r2SCAN+D4 predicts that 1T-TiSe2 has a depth of a free layer's highest filled level below the vacuum's of 5.45 eV, a step in the vacuum level across a free layer of 0.00 eV, a calculated excess of a free layer's band gap over the crystal's of 0.00 eV, a net moment of a free layer of 0 μB per nm² and an exfoliation energy of 17.4 meV/Å².